First-principles data

[PET-OMat-S (machine-learned potential)] beta-nickel diarsenide: unit-cell volume = 99.39 Å³, number of formula units Z = 2
[PBEsol] Pb4Ge3Sn (Cmm2): unit-cell volume = 527.9 Å³, number of formula units Z = 2